DFT-PBEsol run on rhombohedral ScHf2NbCo8 intermetallic in R3m, rhombohedral, (01-15) facet, spin polarisation off finished: surface energy = 2.7 J/m^2